r²SCAN+rVV10 predicts that SnHg4Se4Te (space group R3m) (remark: doubtful: two programs disagree under rVV10) has an atomic volume of 24.6 Å3/atom.
r²SCAN+rVV10 with HSE06 band edges predicts that rhombohedral Ge$_{4}$As$_{2}$Te$_{7}$ (0001) with a rhombohedral YOF (0001) overlayer has a valence band offset of the film with respect to the substrate of -3.16 eV.
DFT (r2SCAN) gives ScZrPd$_{14}$ (space group P4/mmm, #123) a reflectivity for light of wavelength 450 nm of 58 %, a reflectivity for light of wavelength 550 nm of 59 %, a reflectivity for light of wavelength 633 nm of 54 % and a reflectivity for light of wavelength 650 nm of 53 %.
r²SCAN+rVV10 with HSE06 band edges predicts that a sulfur monovacancy in Hg$_{3}$TeS$_{2}$ (space group Cc, #9) (site 4a at 0.39 0.26 0.64) (remark: further charges may be stable) has a charge-state transition level (+/2+) referenced to the VBM of 0.11 eV, a charge-state transition level (+/2+) under the CBM of 0.01 eV, a charge-state transition level (0/+) referenced to the VBM of 0.12 eV and a charge-state transition level (0/+) under the CBM of 0.00 eV.
r²SCAN + SOC gives SrAg$_{6}$O$_{4}$ (space group Pnna, #52) a spin splitting of the valence band of 0.00 meV, a linear spin-splitting coefficient for holes of 0.00 eV Å, a CB spin splitting of 0.00 meV and a conduction-band spin-splitting coefficient α of 0.00 eV Å.
DFT (r2SCAN) gives LaBC (space group P212121) a stiffness matrix element C$_{11}$ of 179 GPa, a stiffness matrix element C$_{12}$ of 62.9 GPa, a stiffness matrix element C$_{13}$ of 58.4 GPa, a stiffness matrix element C$_{22}$ of 195 GPa, a stiffness matrix element C$_{23}$ of 46.7 GPa and a stiffness matrix element C$_{33}$ of 199 GPa.
r²SCAN with HSE06 band edges gives a magnesium monovacancy in double perovskite La$_{2}$MgTiO$_{6}$ a charge-state transition level (2-/2+) referenced to the VBM of 1.05 eV and a charge-state transition level (2-/2+) under the CBM of 3.89 eV.
AM05 predicts that orthorhombic tridymite (SiO$_{2}$) (space group C222$_{1}$, #20) (remark: doubtful) has an orientationally averaged effective hole mass (harmonic average) of 2.205 m_e.